First-principles data

Crystal	Symmetry	Case	Method	Remark	Result
Ni₃Cu₂Ga	#65	-	r²SCAN	-	energy above hull 43 meV/atom; cohesive energy 4.24 eV/atom; states at Fermi level 0.53 per eV per atom; unenhanced Sommerfeld coefficient 7.50 mJ/(mol K²); density 9.24 g/cm³
Hf₀.₃₆Al₀.₃₅Zr₀.₂₉OxNy glass (N/(N+O) = 0.38)	-	-	r²SCAN+rVV10	a learned potential made the glass	vibrational entropy at 300 K 2.14 k_B per atom; zero-point energy 75.3 meV/atom
BiInS	#12	-	r²SCAN+rVV10	-	isochoric heat capacity (50 K) 33.3 J/(mol K); isochoric heat capacity (100 K) 53.4 J/(mol K); isochoric heat capacity (200 K) 67.5 J/(mol K); isochoric heat capacity (298 K) 71.4 J/(mol K); isochoric heat capacity (600 K) 73.8 J/(mol K); isochoric heat capacity (1000 K) 74.4 J/(mol K)
Mg₄Pd₄Si₃	#15	-	r²SCAN	-	energy above hull 0.0 meV/atom; cohesive energy 4.00 eV/atom; states at Fermi level 0.22 per eV per atom; unenhanced Sommerfeld coefficient 5.7 mJ/(mol K²); density 5.53 g/cm³
Mn₂Pd₃Al	#10	-	r²SCAN	-	energy above hull 16 meV/atom; cohesive energy 4.38 eV/atom; states at Fermi level 0.33 per eV per atom; unenhanced Sommerfeld coefficient 4.62 mJ/(mol K²); density 8.67 g/cm³
Fe₂NiSi	#123	-	r²SCAN	-	energy above hull 51 meV/atom; cohesive energy 4.93 eV/atom; states at Fermi level 0.49 per eV per atom; unenhanced Sommerfeld coefficient 4.64 mJ/(mol K²); density 7.36 g/cm³
orthorhombic HoFeO₃	-	-	r²SCAN+U	-	isochoric heat capacity (50 K) 15.0 J/(mol K); isochoric heat capacity (100 K) 40.0 J/(mol K); isochoric heat capacity (200 K) 79.0 J/(mol K); isochoric heat capacity (298 K) 98.5 J/(mol K); isochoric heat capacity (600 K) 117.0 J/(mol K); isochoric heat capacity (1000 K) 122.0 J/(mol K)
Mn₃Ni	#187	-	PBEsol+DMFT	-	electronic heat capacity coefficient γ 23.352 mJ/(mol K²)
ordered CaS₀.₂₅Se₀.₇₅	#123	-	GGA-PBEsol	-	lowest optical phonon at the zone centre (negative if imaginary) 63.21 cm⁻¹; mean linear thermal expansion coefficient at 300 K 14.67 10⁻⁶/K; thermal expansion coefficient across the c axis at 300 K 15.38 10⁻⁶/K; thermal expansion coefficient along the c axis at 300 K 13.25 10⁻⁶/K; mean Grüneisen parameter at 300 K 1.489; heat capacity at constant pressure at 300 K 48.16 J/(mol K)
Mg₄RhAu	#65	-	PBEsol+DMFT	-	electronic heat capacity coefficient γ 5.412 mJ/(mol K²)
IrCu₂Zn₅	#139	-	r²SCAN	-	energy above hull 20 meV/atom; cohesive energy 2.97 eV/atom; states at Fermi level 0.26 per eV per atom; unenhanced Sommerfeld coefficient 4.88 mJ/(mol K²); density 10.31 g/cm³; formation energy with spin-orbit coupling -0.177 eV/atom
Hf₂Pd₂Al	#127	-	r²SCAN	-	energy above hull 64 meV/atom; cohesive energy 5.57 eV/atom; states at Fermi level 0.52 per eV per atom; unenhanced Sommerfeld coefficient 6.10 mJ/(mol K²); density 10.92 g/cm³; formation energy with spin-orbit coupling -0.670 eV/atom
Fe₃Sn₂	#166	at p = 1.5 GPa	PBEsol+DMFT	-	electronic heat capacity coefficient γ 114.20 mJ/(mol K²)
BaPd3P	P4/nmm	-	r²SCAN	-	energy above hull 32 meV/atom; cohesive energy 4.35 eV/atom; states at Fermi level 0.49 per eV per atom; unenhanced Sommerfeld coefficient 5.80 mJ/(mol K²); density 8.22 g/cm³
Dy₃CuSiS₇	#173	-	r²SCAN	-	vibrational entropy (50 K) 36 J/(mol K); vibrational entropy (100 K) 113 J/(mol K); vibrational entropy (200 K) 251 J/(mol K); vibrational entropy (298 K) 352 J/(mol K); vibrational entropy (600 K) 548 J/(mol K); vibrational entropy (1000 K) 698 J/(mol K)
BaAg₃Ga	#74	-	r²SCAN	-	energy above hull 54 meV/atom; cohesive energy 2.92 eV/atom; states at Fermi level 0.37 per eV per atom; unenhanced Sommerfeld coefficient 4.30 mJ/(mol K²); density 7.04 g/cm³
ZrMo₂S₈	#12	-	PBEsol+DMFT	-	electronic heat capacity coefficient γ 1.53 mJ/(mol K²)
CsKNaSb	P-3m1	-	r²SCAN+rVV10	-	vibrational entropy (50 K) 41.6 J/(mol K); vibrational entropy (100 K) 93.2 J/(mol K); vibrational entropy (200 K) 156.8 J/(mol K); vibrational entropy (298 K) 195.6 J/(mol K); vibrational entropy (600 K) 264.8 J/(mol K); vibrational entropy (1000 K) 315.6 J/(mol K)
V₃Mo₂Au	#123	-	r²SCAN	-	energy above hull 47 meV/atom; cohesive energy 4.87 eV/atom; states at Fermi level 0.62 per eV per atom; unenhanced Sommerfeld coefficient 8.76 mJ/(mol K²); density 10.09 g/cm³; formation energy with spin-orbit coupling -0.102 eV/atom
Ba₂Au₃InSn₄	#115	-	r²SCAN	-	energy above hull 3 meV/atom; cohesive energy 3.59 eV/atom; states at Fermi level 0.35 per eV per atom; unenhanced Sommerfeld coefficient 8.2 mJ/(mol K²); density 8.93 g/cm³; formation energy with spin-orbit coupling -0.623 eV/atom
CaMg₆Ga₆	#71	-	r²SCAN	-	energy above hull 83 meV/atom; cohesive energy 2.44 eV/atom; states at Fermi level 0.29 per eV per atom; unenhanced Sommerfeld coefficient 8.7 mJ/(mol K²); density 3.88 g/cm³
MgGe(PO₄)₂	#12	-	r²SCAN	-	vibrational entropy (50 K) 5 J/(mol K); vibrational entropy (100 K) 28 J/(mol K); vibrational entropy (200 K) 95 J/(mol K); vibrational entropy (298 K) 160 J/(mol K); vibrational entropy (600 K) 318 J/(mol K); vibrational entropy (1000 K) 456 J/(mol K)
Rb3TlCd2F9	P-3m1	-	r²SCAN	-	energy above hull 61 meV/atom; cohesive energy 3.52 eV/atom; states at Fermi level 0.18 per eV per atom; unenhanced Sommerfeld coefficient 6.1 mJ/(mol K²); density 5.21 g/cm³; formation energy with spin-orbit coupling -2.546 eV/atom
Ga₃P₂As	#31	-	PET-OMAD-S (machine-learned potential)	-	lowest optical phonon at the zone centre (negative if imaginary) 60.06 cm⁻¹; mean linear thermal expansion coefficient at 300 K 4.688 10⁻⁶/K; mean Grüneisen parameter at 300 K 0.580; heat capacity at constant pressure at 300 K 134.88 J/(mol K); entropy at 298.15 K 177.54 J/(mol K)
ordered Zr₀.₅Ti₀.₅PdCuIn	#115	-	PBEsol+DMFT	-	electronic heat capacity coefficient γ 4.440 mJ/(mol K²)
TlMnTc₂O₈	#12	-	r²SCAN	-	energy above hull 102 meV/atom; cohesive energy 4.93 eV/atom; states at Fermi level 0.41 per eV per atom; unenhanced Sommerfeld coefficient 11.6 mJ/(mol K²); density 4.71 g/cm³; formation energy with spin-orbit coupling -1.533 eV/atom
Sc₃HfZr₂N₆	#12	-	r²SCAN	-	energy above hull 9 meV/atom; cohesive energy 6.98 eV/atom; states at Fermi level 0.24 per eV per atom; unenhanced Sommerfeld coefficient 6.7 mJ/(mol K²); density 6.90 g/cm³; formation energy with spin-orbit coupling -2.100 eV/atom
TiTa₃V₂N₆	#155	lattice fixed to that of TiTa₃Nb₂N₆	PBEsol+DMFT	-	electronic heat capacity coefficient γ 16.00 mJ/(mol K²)
Sc3Pd5	Cmmm	-	r²SCAN	-	energy above hull 22 meV/atom; cohesive energy 4.97 eV/atom; states at Fermi level 0.50 per eV per atom; unenhanced Sommerfeld coefficient 9.52 mJ/(mol K²); density 8.26 g/cm³
Rh₂In₃	#164	-	PBEsol+DMFT	-	electronic heat capacity coefficient γ 8.255 mJ/(mol K²)
V₃AgS₆	#148	-	PBEsol+DMFT	-	electronic heat capacity coefficient γ 21.79 mJ/(mol K²)
HfCu2Zn10	Fmmm	-	r²SCAN	-	energy above hull 6 meV/atom; cohesive energy 2.36 eV/atom; states at Fermi level 0.23 per eV per atom; unenhanced Sommerfeld coefficient 7.0 mJ/(mol K²); density 8.73 g/cm³; formation energy with spin-orbit coupling -0.143 eV/atom